Computed values

| crystal | space group | functional | result |
|---|---|---|---|
| Y8GeSe3S4 | R-3m | DFT-r2SCAN | unit cell volume (hexagonal axes) 1092 Å³; number of atoms in the cell 48 |
| CuPuH2Cl8 | P-1 | r2SCAN+rVV10 | unit cell volume (Z = 1) 278.5 Å³; volume per atom 23.21 Å³ |
| HfTi2InC | P4/mmm | DFT-PBEsol | unit cell volume (5 atoms) 79.28 Å³; volume per atom 15.86 Å³ |
| Fe4BN5 | I-4 | DFT-r2SCAN | unit cell volume 194.6 Å³; number of atoms in the cell 20 |
| InGa5Al4P6Sb4 | Cm | PET-OMat-S (machine-learned potential) | unit cell volume 996.7 Å³; number of formula units Z 2 |
| ZnPtO3 | R-3 | DFT-r2SCAN | unit cell volume (hexagonal axes, Z = 6) 326.1 Å³ |
| In3Ga2B2Bi7 | R3m | DFT-PBEsol | unit cell volume (hexagonal axes, Z = 3) 1299 Å³ |
| BiSbSe4 | Cmcm | DFT-r2SCAN | unit cell volume 839.6 Å³; number of atoms in the cell 24; volume per atom 34.98 Å³ |
| Lu5In3 | P63/mcm | BLYP | unit cell volume 452.3 Å³; number of formula units Z 2 |
| Ga2Al2B3As7 | R3m | DFT-PBEsol | unit cell volume (hexagonal axes) 786.8 Å³; number of atoms in the cell 42; volume per atom 18.73 Å³ |
| Hf2ZrSnS8 | P1 | SevenNet-l3i5+D3(BJ) (machine-learned potential) | unit cell volume 528.3 Å³; number of formula units Z 2 |
| K2Cu2SiC3 | I4mm | DFT-PBEsol | unit cell volume (16 atoms) 402.0 Å³ |